formula	symmetry	theory	result
MgCdTe2	#26	HSEsol	computed VBM–CBM gap 2.35 eV
Nb5PdPt4	#123	r²SCAN	real part ε1 of the complex permittivity for 633 nm light -10; Im(ε) at 633 nm 33